First-principles data

CdPb4Se5 (I4/mmm) | GFN1-xTB (tight binding) | unit cell volume: 519.2 Å³ | number of formula units Z: 2
Hf3O8W (P-4m2) | DFT (r2SCAN) | unit cell volume: 128.1 Å³ | number of formula units Z: 1
HfO4Sn (F-43m) | DFT (LDA) | volume of the conventional unit cell (24 atoms): 690.8 Å³
MoNW (I41md) | MACE-MPA-0 (machine-learned potential) | volume of the unit cell: 146.4 Å³ | number of formula units Z: 4 | volume per atom: 12.20 Å³
C5H8N4O3 (P21) | r²SCAN+rVV10 | unit cell volume (Z = 2): 355.2 Å³ | volume per atom: 8.880 Å³
Gd3InO (P-4m2) | SevenNet-l3i5 (machine-learned potential) | unit-cell volume: 114.1 Å³ | number of atoms in the cell: 5 | volume per atom: 22.81 Å³
Hf6OZr3 (Cmc21) | DFT (r2SCAN) | unit cell volume (Z = 4): 827.6 Å³ | volume per atom: 20.69 Å³
CdMg2S4Zn (I-42m) | DFT (r2SCAN) | volume of the conventional unit cell: 358.4 Å³ | number of formula units Z: 2
Cu2AlGaSe2Te2 (C2) | DFT (r2SCAN) | cell volume V: 391.9 Å³ | number of atoms in the cell: 16 | volume per atom: 24.50 Å³
Zn4InScO7 (P63/mmc) | DFT (r2SCAN) | conventional cell volume: 320.4 Å³ | number of formula units Z: 2 | volume per atom: 12.32 Å³
Ag4P2S7 (C2/c) | hybrid DFT (HSE06) | volume of the unit cell: 1152 Å³ | number of formula units Z: 4
Ba3Se7Th (Imm2) | PBE0 | unit-cell volume: 702.9 Å³ | number of formula units Z: 2
KCaBi (P4/nmm) | DFT (PBEsol) | conventional cell volume: 238.4 Å³ | number of atoms in the cell: 6
CuS3ScSn (Cmc21) | DFT (PBEsol) | unit-cell volume (24 atoms): 460.1 Å³
La6GaBr7 (Fm-3m) | r²SCAN+U | unit cell volume (Z = 4): 1879 Å³
Ca3FeO (Pm-3m) | DFT (r2SCAN) | volume of the unit cell (Z = 1): 111.3 Å³ | volume per atom: 22.26 Å³